Simulation summary

Calculations on CdF2 [Pnma] with PBEsol yield a volume of the unit cell (12 atoms) of 144.3 Å³.

With r2SCAN, we obtain for alpha-cristobalite SiO2 [P41212] a cell volume V (12 atoms) of 172.1 Å³.

Calculations on YNiIn [P-62m, no. 189] with r2SCAN yield a volume of the unit cell of 180.1 Å³, a number of formula units Z of 3 and a volume per atom of 20.01 Å³.

With r2SCAN, we obtain for Zr4CN3 [C2/m, no. 12] a cell volume V (Z = 2) of 197.3 Å³.

Calculations on HT-LiCoO2 with MACE-MPA-0 (machine-learned potential) yield a unit-cell volume (hexagonal axes, Z = 3) of 102.0 Å³.

Calculations on K2NaNpSe4 [P2/m, no. 10] with r2SCAN+rVV10 yield a unit-cell volume (Z = 1) of 231.0 Å³.

Calculations on Li5Cd4Al2VS12 [Pm] with r2SCAN yield a volume of the conventional unit cell (24 atoms) of 525.1 Å³.

With MACE-MPA-0 (machine-learned potential), we obtain for Ni2ZnSn2Pb2 [Cm, no. 8] a unit cell volume of 302.4 Å³ and a number of atoms in the cell of 14.

Calculations on Li3Cr2NiO6 [C2/m, no. 12] with PBE+U yield a unit cell volume of 216.7 Å³ and a number of formula units Z of 2.

With r2SCAN, we obtain for CaZnO2 [Pna21, no. 33] a cell volume of 226.2 Å³ and a number of atoms in the cell of 16.

Calculations on Na3CrH6 [C2/m, no. 12] with HSE06 yield a unit cell volume (Z = 2) of 226.0 Å³.

With r2SCAN, we obtain for Ti4GaAlC2 [P-6m2, no. 187] a unit cell volume (8 atoms) of 109.9 Å³.